DFT results

SrMg₄Ga (No. 63)
functional: r2SCAN
imaginary dielectric function ε_2 (interband only) at 0.5 eV: 61
imaginary dielectric function ε_2 (interband only) at 0.75 eV: 46
imaginary dielectric function ε_2 (interband only) at 1 eV: 40
imaginary dielectric function ε_2 (interband only) at 1.25 eV: 26
imaginary dielectric function ε_2 (interband only) at 1.5 eV: 23
imaginary dielectric function ε_2 (interband only) at 2 eV: 26

X1 phase Y₂SiO₅, (101̄) facet, top layer O, then 2 O, from the bulk band edges
functional: r2SCAN
surface ionization energy: 6.80 eV

Ca3In2As4 (Pnnm), Sn on In's site
functional: DD-RSH-CAM
E(0/+) - E_VBM: 0.95 eV
E_CBM - E(0/+): 0.00 eV

Pb₂Bi₂Se₅ (No. 164)
functional: HSE06+SOC
n_i at room temperature: 8e+15 cm⁻³
n_i at 600 K: 7.7e+17 cm⁻³
n_i at 900 K: 5.8e+18 cm⁻³

Na₂Mg₂IO₆ (No. 12)
functional: HSE06
calculated minimum direct band gap: 3.78 eV

Li₂SrTiO₄ (No. 152)
functional: r2SCAN
calculated minimum direct band gap: 5.06 eV

MoMnCo₆ (No. 38)
functional: r2SCAN
remark: doubtful
average bond length from Mo to its 12 closest atoms: 2.539 Å

Ti₂NbTe (No. 123)
functional: r2SCAN
absolute value of the nuclear quadrupole coupling constant of niobium: 121 MHz
highest pure quadrupole resonance frequency of niobium: 20.1 MHz
main component V_zz of the EFG tensor at Te: 11.0 ×10²¹ V/m²
asymmetry parameter η of the Te EFG tensor: 0.00